[r²SCAN+rVV10] a-SiAsSe (atomic ratio Si:As:Se = 16:22:62) (remark: a learned potential made the glass; its conductivities tend to be high): Cahill-Watson-Pohl minimum thermal conductivity at room temperature = 0.25 W/m·K, high-temperature k_min from the Cahill model = 0.26 W/m·K, longitudinal sound speed c_L = 2.17 km s⁻¹, shear wave speed = 1.16 km s⁻¹
[r2SCAN] CaBa2TeO6 in Fm-3m, at 300 K: median mean free path of heat carriers = 8.8 nm, median group velocity of heat-carrying phonons = 2.9 km s⁻¹, median τ of heat-carrying phonons = 3.5 ps
[r2SCAN] (0 1 0) Zn2MgSrF8 surface in Cmmm, 7.0 Å film: surface ionization potential = 8.13 eV
[r2SCAN] PtPd4Ni in P2/m: 3d-projected electron count per Ni site in the occupied bands = 8.6, nickel 3d band centre (filled states only, Fermi level at zero) = -2.44 eV, 4d-projected electron count per Pd site in the occupied bands = 9.3, palladium 4d band centre (filled states only, Fermi level at zero) = -2.77 eV, 5d-projected electron count per Pt site in the occupied bands = 9.0, platinum 5d band centre (filled states only, Fermi level at zero) = -3.24 eV
[HSE06+SOC] GaNaO2 in Pna21, free holes: Seebeck coefficient at room temperature and a carrier concentration of 1e+18 cm⁻³ = 655 μV/K, Seebeck coefficient at room temperature and a carrier concentration of 1e+19 cm⁻³ = 458 μV/K, Seebeck coefficient at room temperature and a carrier concentration of 1e+20 cm⁻³ = 270 μV/K, Seebeck coefficient at room temperature and a carrier concentration of 1e+21 cm⁻³ = 129 μV/K
[r²SCAN+rVV10] Ba6IrAu in C2/m: average volume per atom = 49.8 A^3/atom
[r2SCAN] PdNdAs in P63/mmc: formation energy = -1.32 eV per atom
[r²SCAN+rVV10 with HSE06 band edges] rock-salt PbSe in Fm-3m, antisite Se on the Pb sublattice (SePb), in the growth that favours it most (remark: further charges may be stable): defect formation energy E^f for a mid-gap Fermi level = 0.61 eV
[r²SCAN+rVV10] C10H16ClNO in P21: m*_h,a = 2.2 m0, effective mass of holes in the b direction = 7.3 m0
[HSE06+SOC] BiBa2O4 in P1: σ_3/τ (undoped, 300 K) = 2.5e-07 ×10¹⁸ per Ω m s, σ_3/τ (undoped, 600 K) = 0.00011 ×10¹⁸ per Ω m s, σ_3/τ (undoped, 900 K) = 0.0010 ×10¹⁸ per Ω m s
[r2SCAN] a-WBN (atomic ratio W:B:N = 59:26:15) (remark: a learned potential made the glass): mass density = 15.37 g/cc, mean coordination number = 10.3, average bond length = 2.567 Å, formation energy relative to the pure elements = 0.0443 eV per atom
[GAM] IrKO2 in P-3m1: minimum optical phonon frequency ω_min at the Γ point (imaginary modes negative) = 68.92 cm^-1
[r²SCAN+rVV10] UCs2O4 in Cmmm: calculated band gap E_g = 2.18 eV
[r²SCAN with HSE06 band edges] Y2O2Te in I4/mmm, missing Te atom (VTe), in the growth that favours it most (remark: further charges may be stable; Its formation energy is below zero at every Fermi level, so either the crystal takes up this defect in bulk, or a competing phase that would limit it isn't listed): defect formation energy E^f for a mid-gap Fermi level = -1.60 eV
[r²SCAN+U] Cr3Mn5O16 in Cm: electron effective mass along the b axis = 2.7 m0, electron effective mass along a direction 19° from the reciprocal axis c* = 4.1 m0, electron effective mass at 19° from the a axis = 5.4 m0
[PBEsol] PdSe in P42/m, Zr substituting for Pd (ZrPd) (site 2 of 3), 1 in 16: substitutional energy = -1.99 eV